Simulation summary

BaSrSiO4 (P212121) by r2SCAN meta-GGA => elastic constant C11 145 GPa, elastic constant C12 47.0 GPa, elastic constant C13 51.4 GPa, elastic constant C22 190 GPa, elastic constant C23 49.8 GPa, elastic constant C33 158 GPa
Br2Ca3Cu2O4 (I4/mmm) by r2SCAN+rVV10 => elastic constant C11 213 GPa, elastic constant C12 87.9 GPa, elastic constant C13 19.7 GPa, elastic constant C33 37.8 GPa, elastic constant C44 24.1 GPa, elastic constant C66 83.2 GPa
AuHf4InN2 (P-6m2) by r2SCAN meta-GGA => elastic constant C11 297 GPa, elastic constant C12 93.0 GPa, elastic constant C13 117 GPa, elastic constant C33 299 GPa, elastic constant C44 96.9 GPa
CrNi2O24P6V3 (P1) by r2SCAN+U => elastic constant C11 219 GPa, elastic constant C12 111 GPa, elastic constant C13 113 GPa, elastic constant C22 239 GPa, elastic constant C23 118 GPa, elastic constant C33 244 GPa
Ga2SiO4F2 (Pnma) by r2SCAN meta-GGA => elastic constant C11 293 GPa, elastic constant C12 87.2 GPa, elastic constant C13 120 GPa, elastic constant C22 246 GPa, elastic constant C23 84.3 GPa, elastic constant C33 236 GPa
SrCuSn4 (P21/m) by r2SCAN meta-GGA => elastic constant C46 0.0 GPa
La3SiTe2 (Immm) by r2SCAN+rVV10 => elastic constant C11 101 GPa, elastic constant C12 14.8 GPa, elastic constant C13 59.3 GPa, elastic constant C22 154 GPa, elastic constant C23 17.3 GPa, elastic constant C33 97.4 GPa
Cu2HgS2Se2Si (C2) by r2SCAN meta-GGA => elastic constant C44 40.0 GPa, elastic constant C55 23.6 GPa, elastic constant C66 38.7 GPa, elastic constant C15 -11.8 GPa, elastic constant C25 -0.1 GPa, elastic constant C35 6.6 GPa
La2S5Ti (Pnma) by r2SCAN meta-GGA => elastic constant C11 132 GPa, elastic constant C12 66.5 GPa, elastic constant C13 55.6 GPa, elastic constant C22 158 GPa, elastic constant C23 67.8 GPa, elastic constant C33 125 GPa
F8HfZn2 (C2/m) by r2SCAN meta-GGA => elastic constant C11 138 GPa, elastic constant C12 41.9 GPa, elastic constant C13 58.7 GPa, elastic constant C22 182 GPa, elastic constant C23 47.7 GPa, elastic constant C33 100 GPa
Fe2NPSr (Cmcm) by r2SCAN meta-GGA => elastic constant C44 78.6 GPa, elastic constant C55 99.1 GPa, elastic constant C66 82.0 GPa
TaAl12 (Im-3) by r2SCAN meta-GGA => elastic constant C11 133 GPa, elastic constant C12 58.5 GPa, elastic constant C44 23.3 GPa
MoTa5W6 (Immm) by r2SCAN meta-GGA => elastic constant C44 82.1 GPa, elastic constant C55 111 GPa, elastic constant C66 80.1 GPa
TiV2MoO6 (R3) by r2SCAN+U => elastic constant C11 302 GPa, elastic constant C12 146 GPa, elastic constant C13 157 GPa, elastic constant C33 305 GPa, elastic constant C44 41.4 GPa, elastic constant C14 -5.5 GPa
AsF6Li (R-3) by r2SCAN meta-GGA => elastic constant C11 42.1 GPa, elastic constant C12 -1.3 GPa, elastic constant C13 17.1 GPa, elastic constant C33 68.4 GPa, elastic constant C44 26.4 GPa, elastic constant C14 -6.5 GPa
Cu2C3N3H3I2 (Cmc21) by r2SCAN meta-GGA => elastic constant C44 11.6 GPa, elastic constant C55 7.9 GPa, elastic constant C66 9.1 GPa
Nd2Se5U (Pnma) by r2SCAN+rVV10 => elastic constant C44 40.9 GPa, elastic constant C55 35.3 GPa, elastic constant C66 36.4 GPa
LaPdPt (Imma) by r2SCAN meta-GGA => elastic constant C44 57.8 GPa, elastic constant C55 51.9 GPa, elastic constant C66 33.3 GPa
Ca3In4Ge2 (P-62m) by r2SCAN meta-GGA => elastic constant C11 79.5 GPa, elastic constant C12 38.8 GPa, elastic constant C13 26.9 GPa, elastic constant C33 86.8 GPa, elastic constant C44 20.1 GPa
AgAu2F8 (P-1) by r2SCAN+rVV10 => elastic constant C24 -1.9 GPa, elastic constant C25 4.8 GPa, elastic constant C26 0.1 GPa, elastic constant C34 -8.9 GPa, elastic constant C35 1.9 GPa, elastic constant C36 2.4 GPa
In2CrTiF8 (P-1) by r2SCAN+U+rVV10 => elastic constant C11 63.2 GPa, elastic constant C12 23.3 GPa, elastic constant C13 35.4 GPa, elastic constant C22 72.8 GPa, elastic constant C23 32.0 GPa, elastic constant C33 58.8 GPa
BiS2Sc (C2/c) by r2SCAN+rVV10 => elastic constant C11 207 GPa, elastic constant C12 31.3 GPa, elastic constant C13 41.1 GPa, elastic constant C22 99.2 GPa, elastic constant C23 41.5 GPa, elastic constant C33 101 GPa
Hf2PdRuSb2 (I-42d) by r2SCAN meta-GGA => elastic constant C11 222 GPa, elastic constant C12 107 GPa, elastic constant C13 108 GPa, elastic constant C33 227 GPa, elastic constant C44 71.4 GPa, elastic constant C66 70.1 GPa
Fe8MnTa3 (R3m) by r2SCAN meta-GGA => elastic constant C11 345 GPa, elastic constant C12 115 GPa, elastic constant C13 105 GPa, elastic constant C33 349 GPa, elastic constant C44 107 GPa, elastic constant C14 -15.0 GPa
As2BaHfO8 (C2/m) by r2SCAN meta-GGA => elastic constant C11 65.6 GPa, elastic constant C12 41.0 GPa, elastic constant C13 22.1 GPa, elastic constant C22 172 GPa, elastic constant C23 49.9 GPa, elastic constant C33 102 GPa
AlBiCl4Se (I-4) by r2SCAN+rVV10 => elastic constant C16 -0.3 GPa
Ir2PdSc3Sn3 (P-62m) by r2SCAN meta-GGA => elastic constant C11 243 GPa, elastic constant C12 112 GPa, elastic constant C13 97.9 GPa, elastic constant C33 151 GPa, elastic constant C44 83.0 GPa
La2Pd4Zn5 (Fmmm) by r2SCAN meta-GGA => elastic constant C44 38.0 GPa, elastic constant C55 40.0 GPa, elastic constant C66 37.2 GPa
Cu3Fe4O24V6 (P1) by r2SCAN+U => elastic constant C45 1.7 GPa, elastic constant C46 -6.2 GPa, elastic constant C56 3.1 GPa
PdScSi (P-62m) by r2SCAN meta-GGA => elastic constant C11 230 GPa, elastic constant C12 76.6 GPa, elastic constant C13 112 GPa, elastic constant C33 204 GPa, elastic constant C44 86.0 GPa
I5La2 (P21/m) by r2SCAN+rVV10 => elastic constant C11 24.4 GPa, elastic constant C12 14.2 GPa, elastic constant C13 13.6 GPa, elastic constant C22 43.6 GPa, elastic constant C23 16.8 GPa, elastic constant C33 38.2 GPa
La3Pd2Zn4 (C2/m) by r2SCAN meta-GGA => elastic constant C46 -0.5 GPa